Calculated properties

- Mg3EuGe3 (Cmcm, orthorhombic): DFT-r2SCAN density 4.70 g/cm³
- GaTeF (Pnnm, orthorhombic): r2SCAN+rVV10 vibrational free energy (50 K) 33 meV/atom, vibrational free energy (100 K) 27 meV/atom, vibrational free energy (200 K) 5 meV/atom, vibrational free energy (298 K) -28 meV/atom, vibrational free energy (600 K) -171 meV/atom, vibrational free energy (1000 K) -419 meV/atom
- Mn4CuS8 (F-43m, cubic): r2SCAN + SOC spin magnetisation 0.65 T
- VInCsBr6 (P312, trigonal): r2SCAN+U+rVV10 hole mass (in the ab plane) 13 m_e